At the r2SCAN level, Sr$_{16}$Cu$_{8}$O$_{16}$(BO$_{3}$)(CO$_{3}$)$_{7}$ [P1] shows a magnetisation of 0.002 T and a spin polarisation at Fermi level of -3 %.
At the PET-MAD-S 1.6 (machine-learned potential) level, the zinc gold gallium selenide Zn$_{2}$AuGaSe$_{4}$ [I$\bar{4}$2m] shows a formation energy of -0.61 eV/atom.
According to r2SCAN+rVV10, the silver niobium selenide AgNb$_{2}$Se$_{4}$ [P3m1] has an electrons per atom (filled shells, Ag 4d) of 9.8, a band centre from the Fermi level (filled shells, Ag 4d) of -4.51 eV, an electrons per atom (filled shells, Nb 4d) of 4.2, a band centre from the Fermi level (filled shells, Nb 4d) of -2.63 eV, an electrons per atom (filled shells, Se 4p) of 4.4 and a band centre from the Fermi level (filled shells, Se 4p) of -3.38 eV.
According to r2SCAN, the sodium copper beryllium oxide Na$_{2}$CuBe$_{2}$O$_{4}$ [C2/m] has a volume of 10.8 Å³/atom.
According to r2SCAN, the calcium yttrium silicide CaYSi$_{2}$ [Cmcm] has a net magnetic moment of 0.00 μB/atom.
According to r2SCAN+U, KNiAsO$_{4}$ [R$\bar{3}$] (at a temperature of 600 K) has a lattice thermal conductivity (a) of 2.9 W/(m K), a lattice thermal conductivity (b) of 2.9 W/(m K) and a lattice thermal conductivity (c) of 1.4 W/(m K).
At the r2SCAN+U level, the scandium tantalum vanadium oxide ScTaV$_{2}$O$_{6}$ [R3] shows a nearest neighbours (Ta–O) of 1.95 Å, a nearest neighbours (Sc–O) of 2.04 Å and a nearest neighbours (V–O) of 2.10 Å.
At the r2SCAN+rVV10 with HSE06 band edges level, Ho replacing Zn in hexagonal zinc telluride [P6$_{3}$mc] (growth conditions giving the lowest defect formation energy) shows a formation energy with Fermi level at valence band top (charge +1) of 0.59 eV, a formation energy with Fermi level at valence band top (charge -1) of 4.22 eV, a formation energy with Fermi level at valence band top (charge -2) of 6.74 eV and a formation energy with Fermi level at valence band top (charge -3) of 8.83 eV.
According to GLLB-SC, α-quartz GeO2 [P3121] (+1.5% uniaxial strain along [1-100], other dimensions held) has a calculated smallest direct gap of 6.560 eV. Measurements on unstrained GeO2 (hexagonal, quartz type, P3121) find a band gap of 6.6 eV.
According to r2SCAN+rVV10, a (211)-oriented surface of tausonite (strontium titanate) has a surface energy of 1.48 J/m2.
At the r2SCAN level, GdScV2O8 [I-4m2] shows an electron density of states mass of 0.83 m_e, an effective density of conduction states at 300 K of 1.9e+19 per cm³, a distance to the next conduction band of its spin of 0.66 eV, a distance to the conduction bottom of the other spin of 0.04 eV, a hole mass of 4.7 m_e and a hole density of states mass of 5.9 m_e.
At the r2SCAN level, Y$_{2}$AsP [R$\bar{3}$m] shows a plasma frequency of 1.75 eV, a rms Fermi velocity of 6.02 ×10⁵ m/s, a resistivity times mean free path of 99.0 ×10⁻¹⁶ Ω m², a lowest plasma frequency of 1.74 eV, a highest plasma frequency of 1.75 eV and a resistivity times mean free path along best axis of 98.6 ×10⁻¹⁶ Ω m².
At the MEAM (force field) level, D022 VPt$_{3}$ (uniaxial strain ∥ [110]: +1.5%, transverse dimensions constant) shows a lowest optical phonon at the zone centre (negative if imaginary) of 115.0 cm⁻¹.
At the r2SCAN level, a neutral S monovacancy in thallium scandium sulfide TlScS$_{2}$ [P6$_{3}$/mmc] (sulfur chemical potential at its upper limit) shows a formation energy of 3.70 eV.
At the r2SCAN level, the magnesium palladium silicide Mg$_{5}$Pd$_{10}$Si$_{16}$ [F$\bar{4}$3m] shows a mean Bader charge (Mg) of 1.60 e, a mean Bader charge (Pd) of -1.19 e and a mean Bader charge (Si) of 0.25 e.
According to r2SCAN+rVV10, La$_{4}$GeTeSe$_{2}$ [P2/m] has an electrons per atom (filled shells, La 5d) of 2.1, an electrons per atom (filled shells, La 4f) of 0.2, a band centre from the Fermi level (filled shells, La 4f) of -2.10 eV, an electrons per atom (filled shells, Ge 4s) of 1.4, a band centre from the Fermi level (filled shells, Ge 4s) of -7.71 eV and an electrons per atom (filled shells, Ge 4p) of 3.0.
At the r2SCAN level, GdGe39AsSe32S7 [P1] shows an energy above competing phases of 97 meV/atom.
At the r2SCAN level, RbBaSiO$_{3}$(OH) [P2$_{1}$] shows a hole mass (at 20° from c) of 2.8 m_e, a hole mass (at 20° from the normal to the bc plane) of 4.2 m_e and a hole mass (along b) of 9.0 m_e.
According to r2SCAN+rVV10 with HSE06 band edges, interstitial H in InGeS3 [P-31m] has a transition level above valence band (+1/-1) of 1.44 eV and a transition level below conduction band (+1/-1) of 0.47 eV.
According to r2SCAN+SOC, intermetallic BaMg$_{2}$AgZn [I4mm] has a density of states within about 0.2 eV of the Fermi level of 0.671 states/eV per atom.
According to r2SCAN, the sodium zirconium osmium oxide Na$_{2}$ZrOsO$_{6}$ [Fm$\bar{3}$m] has a plasma frequency of 2.17 eV, a rms Fermi velocity of 2.71 ×10⁵ m/s and a resistivity times mean free path of 29.6 ×10⁻¹⁶ Ω m².
According to r2SCAN, Zr$_{2}$CoPTe [P6$_{3}$/mmc] has a colour CIELAB (L*) of 73, a colour CIELAB (a*) of -1, a colour CIELAB (b*) of -5 and a colour CIELAB (C*) of 5.
According to r2SCAN+rVV10, the manganese indium gallium sulfide MnInGaS$_{4}$ [R3m] has a quadrupole coupling size (In) of 58.1 MHz, a highest NQR line (In) of 9.66 MHz, a field gradient Vzz (Ga) of -1.69 ×10²¹ V/m², a field gradient's asymmetry (Ga) of 0.04, a quadrupole coupling size (Ga) of 6.97 MHz and a highest NQR line (Ga) of 3.49 MHz.
According to r2SCAN, intermetallic Co$_{4}$RhGa$_{8}$ [P4/mmm] has a formation energy of -0.27 eV/atom.